## monoclinic Ir4In3Pb3 (P2/m)
DFT-PBEsol results
elastic Debye temperature θD: 195.9 K

## trigonal LaLiCdAs2 (P3m1)
DFT-PBEsol results
elastic Debye temperature θD: 292.2 K

## orthorhombic Ge13C (Imm2)
PET-OMAD-S (machine-learned potential) results
elastic Debye temperature θD: 332.1 K

## Cu7Ag (Fm-3m), on the lattice of Pd7Ag
DFT-HSE06 results
remark: doubtful
elastic Debye temperature θD: 245.4 K

## rhombohedral LaCu2Al (R-3m)
DFT-PBEsol results
elastic Debye temperature θD: 273.4 K

## orthorhombic Nb2WTiSi4 (Pmm2)
DFT-PBEsol results
elastic Debye temperature θD: 368.6 K

## tetragonal nickel(II) oxide (P4_2/mmc)
DFT-r2SCAN results
elastic Debye temperature θD: 483.2 K
experimental value: NiO (Fm-3m): Debye temperature 579 K (298 K, from elastic constants, sound velocities)

## monoclinic InGaBAs3 (Cm)
PET-MAD-S 1.6 (machine-learned potential) results
elastic Debye temperature θD: 347.7 K

## trigonal LuTiTaO6 (P-31c)
DFT-PBEsol results
elastic Debye temperature θD: 480.1 K

## trigonal Mg3STe2 (P3m1)
DFT-PBEsol results
elastic Debye temperature θD: 206.8 K

## SrPbSO6 (P312)
DFT-PBEsol results
elastic Debye temperature θD: 373.4 K

## monoclinic YSc2Al2N5 (Cm)
PET-OMAD-S+D3(BJ) (machine-learned potential) results
elastic Debye temperature θD: 815.5 K